Calculations on chalcopyrite ZnGeP2 (I-42d) with B3LYP yield a unit cell volume (16 atoms) of 335.2 Å³.
With GGA-PBE, we obtain for SrPtSn3 (I4mm) a unit cell volume (10 atoms) of 270.0 Å³.
Calculations on HfZrTi2Si4 (Pm) with PET-OMAD-S (machine-learned potential) yield a volume of the unit cell of 126.9 Å³ and a number of formula units Z of 1.
With PET-OMAD-S (machine-learned potential), we obtain for Cu5PdSn2 (I4/mmm) a unit cell volume (Z = 2) of 227.2 Å³ and a volume per atom of 14.20 Å³.